r²SCAN gives Ca2Pt4AlSi3 (calcium platinum aluminum silicide) (space group No. 115) a volume of the conventional unit cell of 175.7 Å³, a number of formula units Z of 1 and a volume per atom of 17.57 Å³.
PET-MAD-S 1.6 (machine-learned potential) gives Rh3Cu3Al2 (space group R-3m) a volume of the conventional unit cell (hexagonal axes, 24 atoms) of 316.5 Å³.
r2SCAN+rVV10 gives CoPt3O8 (cobalt platinum oxide) (space group No. 166) a volume of the conventional unit cell (hexagonal axes) of 408.2 Å³ and a number of atoms in the cell of 36.
PBEsol gives hexagonal WC (space group P-6m2) a volume of the conventional unit cell (2 atoms) of 20.58 Å³.
PET-MAD-S 1.6 (machine-learned potential) gives Y4Sc3InN8 (yttrium scandium indium nitride) (space group No. 10) a volume of the conventional unit cell of 210.4 Å³ and a number of formula units Z of 1.
r2SCAN0 gives Fe3Al2Si3O12 (space group No. 230) a volume of the conventional unit cell of 1506 Å³ and a number of atoms in the cell of 160.
optPBE-vdW predicts that Ra3CaO4 (radium calcium oxide) (space group No. 65) has a volume of the conventional unit cell (Z = 2) of 344.3 Å³ and a volume per atom of 21.52 Å³.
r²SCAN predicts that CoPd5Pb2Bi2Se4 (space group No. 1) has a volume of the conventional unit cell of 308.4 Å³, a number of atoms in the cell of 14 and a volume per atom of 22.03 Å³.
PBEsol predicts that In3NbS4 (space group I-43m) has a volume of the conventional unit cell of 413.0 Å³, a number of formula units Z of 2 and a volume per atom of 25.81 Å³.
SOGGA predicts that the V-Ru compound VRu3 (space group No. 221) has a volume of the conventional unit cell of 52.66 Å³ and a number of atoms in the cell of 4.
r2SCAN+U predicts that Co3Fe6Ge3O16 (space group Cm) has a volume of the conventional unit cell (Z = 2) of 597.5 Å³.
PET-OMAD-S (machine-learned potential) predicts that ScZrGe (space group P4/nmm) has a volume of the conventional unit cell (6 atoms) of 120.7 Å³.